First-principles data

compound & space group & method & result \\
\hline
tetragonal WCo & P4/mmm, tetragonal & r²SCAN & min. optical phonon freq. at Γ (imag. as negative) 174.3 1/cm; average linear thermal expansion coefficient at 300 K 6.585 10⁻⁶/K; linear thermal expansion coefficient perpendicular to the c axis at 300 K 6.617 10⁻⁶/K; CTE ∥ c at 300 K 6.521 10⁻⁶/K; Grüneisen constant γ at 300 K 1.969; heat capacity at constant pressure (300 K) 47.92 J/(mol K) \\
orthorhombic Ca$_{2}$Zn$_{3}$Si & Fmmm, orthorhombic & r²SCAN & hull distance 40 meV/atom; E$_{coh}$ per atom 2.59 eV per atom; density of states at the Fermi level 0.51 per eV per atom; Sommerfeld parameter γ from the bare DOS at E$_{F}$ 7.26 mJ/(mol K²); ρ 4.07 g/cc \\